Calculated properties

Compound; Symmetry; Theory; Result
HfSi23O48; C2/m; r2SCAN0; volume of the conventional unit cell (144 atoms) 1126 Å³
NiS4; P2/m; r2SCAN+rVV10; unit cell volume (5 atoms) 87.00 Å³
Pt4Bi3SbSe4; Cm; DFT (PBEsol); "unit cell volume 551.3 Å³; number of formula units Z 2"
SrAgI2Br; C2; PBEsol+D3(BJ); "cell volume V 657.8 Å³; number of atoms in the cell 20"